First-principles data

* Sc6WTe2 (P-62m): DFT-r2SCAN cell volume V (9 atoms) 206.6 Å³